First-principles data

Formula  Symmetry  System  Method  net μ$_{spin}$ per cell [Bohr magnetons]  Largest local magnetic moment (spin contribution) [Bohr magnetons]
Zr$_{3}$PbO$_{7}$  P2$_{1}$/m, no. 11  F$_{\mathrm{O}}$ center (site 6 of 7), substituted fraction x = 1/28  LDA  1  0.304